| crystal | space group | system | method | energy of the cheapest swap of two unlike atoms [eV] |
|---|---|---|---|---|
| hexagonal LaZn3N3 | P6_3/mmc | elements: metals | DFT-HSE06 | 1.07 |
| cubic BaPd3O4 | Pm-3n | elements: metals | DFT-r2SCAN | 2.90 |
| cubic Fe7Ni8Si8 | F-43m | elements: metals | DFT-r2SCAN | 0.06 |